Simulation summary

ZnNbF6 (space group #149) by r²SCAN => volume of the conventional unit cell 102.1 Å³, number of atoms in the cell 8
RbScCl2F2 (space group #123) by r²SCAN => volume of the conventional unit cell 139.4 Å³, number of atoms in the cell 6
CaSrTi2O6 (space group #225) by MACE-MPA-0+D3(BJ) (machine-learned potential) => volume of the conventional unit cell 471.3 Å³, number of atoms in the cell 40
TlBiS2 (thallium bismuth sulfide) (space group #166) by PET-OMat-S (machine-learned potential) => volume of the conventional unit cell (hexagonal axes, Z = 3) 332.6 Å³, volume per atom 27.72 Å³
Cs2AuInCl6 (space group #123) by PET-OMAD-S (machine-learned potential) => volume of the conventional unit cell (10 atoms) 283.9 Å³
LiMg2In3 (space group Pmma) by r²SCAN => volume of the conventional unit cell 261.5 Å³, number of formula units Z 2
KB6 (potassium hexaboride) (space group #221) by revTPSS => volume of the conventional unit cell 74.34 Å³, number of formula units Z 1
MoSi2-type Zr2Pd (space group I4/mmm) by GGA-PBEsol => volume of the conventional unit cell 116.5 Å³, number of atoms in the cell 6
ReAlSn (space group #107) by WC => volume of the conventional unit cell 98.12 Å³, number of formula units Z 2
HfRh2Pd (space group P4/mmm) by r2SCAN-L => volume of the conventional unit cell 61.91 Å³, number of atoms in the cell 4
Rb4HgP2 (space group R-3m) by PET-OMAD-S (machine-learned potential) => volume of the conventional unit cell (hexagonal axes, Z = 3) 814.6 Å³, volume per atom 38.79 Å³
Mo (space group Fm-3m) by GGA-PBEsol => volume of the conventional unit cell 62.19 Å³, number of atoms in the cell 4, volume per atom 15.55 Å³
LuAgOSe (space group #129) by MACE-MPA-0 (machine-learned potential) => volume of the conventional unit cell (Z = 2) 144.0 Å³, volume per atom 18.00 Å³
BiScO4 (space group Cmmm) by r2SCAN+rVV10 => volume of the conventional unit cell (12 atoms) 153.5 Å³
TiTaAl4 (space group #63) by r2SCAN+SOC => volume of the conventional unit cell (24 atoms) 378.9 Å³
Ti2W2CN3 (space group #25) by GGA-PBEsol => volume of the conventional unit cell (8 atoms) 79.68 Å³
TaWAl10 (space group #149) by HSE => volume of the conventional unit cell (Z = 1) 187.1 Å³
AuPb2Sn (space group #121) by r2SCAN+rVV10 => volume of the conventional unit cell 829.4 Å³, number of atoms in the cell 32
Cs2PtS2 (space group #71) by GGA-PBEsol => volume of the conventional unit cell 279.6 Å³, number of formula units Z 2
CaZnSi2 (space group #166) by AM05 => volume of the conventional unit cell (hexagonal axes) 230.4 Å³, number of atoms in the cell 12
stage-1 LiC6 by r²SCAN => volume of the conventional unit cell 58.91 Å³, number of atoms in the cell 7, volume per atom 8.415 Å³
C6H3F3 (space group #15) by r2SCAN+D4 => volume of the conventional unit cell (48 atoms) 518.1 Å³
Au2TaF3 (space group #8) by r²SCAN => volume of the conventional unit cell 436.8 Å³, number of atoms in the cell 24, volume per atom 18.20 Å³
NbRe3 (space group P4/mmm) by GGA-PBEsol => volume of the conventional unit cell (4 atoms) 60.94 Å³
CuBaAs (space group P-6m2) by MS2 => volume of the conventional unit cell 74.03 Å³, number of atoms in the cell 3
V3TcB4 (space group #25) by r²SCAN => volume of the conventional unit cell 73.20 Å³, number of formula units Z 1
Pb2ScNbO6 (lead scandium niobate) (space group #123) by GGA-PBE => volume of the conventional unit cell (Z = 1) 137.4 Å³
POCl3 (space group #62) by r2SCAN+D4 => volume of the conventional unit cell 514.0 Å³, number of formula units Z 4
AuGa3O6 (space group P4/mbm) by r²SCAN => volume of the conventional unit cell 229.8 Å³, number of formula units Z 2, volume per atom 11.49 Å³
Ca2NiSi2 (space group C2/m) by r²SCAN => volume of the conventional unit cell 416.8 Å³, number of atoms in the cell 20
Na2MnNiH6 (space group #127) by r²SCAN => volume of the conventional unit cell 180.6 Å³, number of formula units Z 2
Au5Al (space group #123) by SevenNet-l3i5 (machine-learned potential) => volume of the conventional unit cell 106.9 Å³, number of formula units Z 1